First-principles data

We ran r2SCAN on GeSiON2 (space group Cm) and found that its max. longitudinal piezo coefficient e is 0.32 C/m², its maximum longitudinal piezoelectric strain constant is 2.2 pC/N, its highest piezoelectric d constant for shear deformation is 4.9 pC/N, its magnitude of the hydrostatic piezoelectric strain constant is 0.3 pC/N, its effective g_33 along the optimum direction is 39.4 mV m/N and its largest squared electromechanical coupling coefficient for thickness vibration is 0.6 %.
When orthorhombic Al2Rb2Si3O10 (space group No. 43) is calculated with r2SCAN, the max. longitudinal piezo coefficient e is 0.61 C/m², the maximum longitudinal piezoelectric strain constant is 7.0 pC/N, the magnitude of the hydrostatic piezoelectric strain constant is 7.8 pC/N, the effective g_33 along the optimum direction is 102 mV m/N, the largest squared electromechanical coupling coefficient for thickness vibration is 6.3 % and the highest transverse thin-film piezoelectric coefficient e_31,f is 0.32 C/m².
We ran r2SCAN+rVV10 and r2SCAN on trigonal ordered MoSe0.5S1.5 (space group No. 156) and found that its max. longitudinal piezo coefficient e is 0.13 C/m², its maximum longitudinal piezoelectric strain constant is 2.6 pC/N, its highest piezoelectric d constant for shear deformation is 2.0 pC/N, its magnitude of the hydrostatic piezoelectric strain constant is 2.5 pC/N, its effective g_33 along the optimum direction is 48.0 mV m/N and its largest squared electromechanical coupling coefficient for thickness vibration is 0.6 %.
When AlPO4 (space group C2) is calculated with r2SCAN, the max. longitudinal piezo coefficient e is 0.06 C/m², the maximum longitudinal piezoelectric strain constant is 1.6 pC/N, the highest piezoelectric d constant for shear deformation is 2.3 pC/N, the effective g_33 along the optimum direction is 50.4 mV m/N, the largest squared electromechanical coupling coefficient for thickness vibration is 0.3 % and the maximum squared thickness-shear coupling factor is 0.2 %.